rVV10+U run on Rb2WBr6 (space group Fm-3m, No. 225), on the lattice of Rb2UBr6 finished: density of states within about 0.2 eV of the Fermi level = 1.355 states/eV per atom
DFT (r2SCAN) run on full-Heusler Fe2TiSi finished: volume = 11.2 Å³ per atom
r2SCAN+SOC run on (110) Ta3NbC surface (space group C2/m, No. 12), 9.4 Å film (remark: doubtful: it includes the strain energy of another functional's geometry) finished: surface energy = 3.28 J/m²
r2SCAN+rVV10 run on SrCd2Sb2 (space group P-3m1, No. 164) finished: bulk modulus = 45 GPa
DFT (r2SCAN) run on CaInNbO5 (space group C2/c, No. 15) finished: electrons per atom (filled shells, O 2p) = 5.0, band centre from the valence band top (filled shells, O 2p) = -2.03 eV
DFT (r2SCAN) run on LaBi2O4I (space group P4/mmm, No. 123) finished: vibrational free energy (50 K) = 42 meV/atom, vibrational free energy (100 K) = 38 meV/atom, vibrational free energy (200 K) = 20 meV/atom, vibrational free energy (298 K) = -7 meV/atom, vibrational free energy (600 K) = -130 meV/atom, vibrational free energy (1000 K) = -352 meV/atom
DFT (r2SCAN) run on NbRh5Zn4 (space group P4/mmm) finished: mean Bader basin volume (Nb) = 12.2 Å³, mean Bader basin volume (Rh) = 16.7 Å³, mean Bader basin volume (Zn) = 10.8 Å³
r2SCAN + SOC run on AgTaS3 (space group Cmcm), holes (remark: The undoped crystal's own electrons and holes change the coefficient by 10 μV/K or more up to 10¹⁹ per cm³ at 300 K, up to 10²⁰ at 600 K and up to 10²⁰ at 900 K, and the second set's often at heavier doping and lower temperature too. Those values hang on the gap, and on giving electrons and holes the same relaxation time. r2SCAN usually makes a gap too narrow. HSE06 gives these bands a gap of 0.41 eV) finished: highest power factor over relaxation time (with a coefficient of at least 100 microvolt per K, 900 K) = 19 ×10¹⁰ W/(m K² s)
r2SCAN+rVV10 run on Li2SnS3 (space group C2/c, No. 15) finished: theoretical band gap = 1.77 eV [measured: band gap = 2.38 eV (monoclinic)]
r2SCAN+U run on Ag3MnCl6 (space group P21/c, No. 14) finished: magnetisation = 0.21 T, spin polarisation at Fermi level = 60 %
DFT (r2SCAN) run on beta-MoSi2 finished: elastic constant (C11) = 442 GPa, elastic constant (C12) = 76.2 GPa, elastic constant (C13) = 130 GPa, elastic constant (C33) = 449 GPa, elastic constant (C44) = 157 GPa
DFT (r2SCAN) run on Zr3Ni8Ga (space group R3m) finished: volume = 13.3 Å³ per atom
DFT (PBEsol) run on Be4Se3O (space group P-43m), +2% uniaxial strain along [110] finished: static permittivity = 10.0
DFT (r2SCAN) run on HfTi4Bi (space group C2/m, No. 12) finished: electrons per atom (filled shells, Bi 6p) = 3.8, band centre from the Fermi level (filled shells, Bi 6p) = -3.83 eV
hybrid DFT (HSE06) run on zinc blende ZnS (space group F-43m, No. 216), sulfur vacancy paired with an aluminum-on-zinc substitution finished: net spin moment (charge +3) = 0 μB, net spin moment (charge +1) = 0 μB, net spin moment (charge -1) = 0 μB
DFT (r2SCAN) run on VMnAs (space group P4/nmm, No. 129) (remark: metallic, and in good metals electrons carry most of the heat) finished: bulk over shear modulus = 2.36, longitudinal sound speed = 5.11 km/s, transverse sound speed = 2.66 km/s, mean sound speed = 2.98 km/s, Debye temperature = 360 K, minimum lattice thermal conductivity = 0.96 W/(m K)
r2SCAN with HSE06 band edges run on RbH2PO3 (space group P21/c, No. 14), interstitial hydrogen, in equilibrium with the phases into which the crystal would decompose finished: formation energy with Fermi level at valence band top (charge +1) = -2.74 eV, formation energy with Fermi level at valence band top (charge 0) = 1.89 eV
DFT (r2SCAN) run on NdTaO4 (space group C2/c, No. 15) finished: isochoric specific heat at 298 K = 0.295 J/(g K)
DFT (r2SCAN) run on TiTaIrPt (space group I-4m2, No. 119) finished: resistivity times mean free path along worst axis = 12.2 ×10⁻¹⁶ Ω m²
optB88-vdW run on BaPd2Sn2 (space group C2/m, No. 12) finished: density of states within about 0.2 eV of the Fermi level = 0.546 states/eV per atom
DFT (r2SCAN) run on CaLaNi6Pt2B2 (space group P6/mmm, No. 191) finished: permittivity at 633 nm (ε1) = 2.1, permittivity at 633 nm (ε2) = 20
r2SCAN+rVV10 shifted to the HSE06 gap run on Cs3LuAs2 (space group Ibam) finished: theoretical onset above band gap = 0.53 eV, onset of direct absorption at 10 per μm = 2.48 eV, direct absorption at 589 nm = 2.0 per μm, efficiency of an ideal solar cell 0.5 μm thick by direct absorption = 16.5 %
r2SCAN+rVV10 run on CaIn2Se4 (space group Cmcm) finished: distance to the next valence band = 0.00 eV
DFT (r2SCAN) run on Sc6RhZn5 (space group Cmmm, No. 65) finished: shear modulus = 50.4 GPa, Young's modulus = 127 GPa, Poisson ratio = 0.27, density = 5.35 g/cm³, hydrostatic bulk modulus = 90.5 GPa, universal anisotropy index = 0.80